| compound | symmetry | system | expt. | functional | result |
|---|---|---|---|---|---|
| Hg3AsS4Cl | P6_3mc, No. 186 | - | a = 7.451, c = 9.003 Å (hexagonal) | LAK | lattice parameter a 7.657 Å; c-axis lattice parameter 9.343 Å |
| HMnCl3 | - | sheet | - | r2SCAN meta-GGA | lattice parameter a 3.674 Å; unit-cell edge length b 9.121 Å; thickness between the outermost atoms 4.508 Å |
| NbRh3 | P6_3/mmc, No. 194 | - | - | r2SCAN meta-GGA | lattice parameter a 5.501 Å; c-axis lattice parameter 4.412 Å; calculated density 11.54 g/cc; mean nearest-neighbour distance 2.711 Å |
| Pd5Ag4 | I4/mmm | - | - | r2SCAN meta-GGA | lattice parameter a 8.496 Å; c-axis lattice parameter 3.954 Å; calculated density 11.21 g/cc; mean nearest-neighbour distance 2.799 Å; shortest interatomic distance 2.798 Å |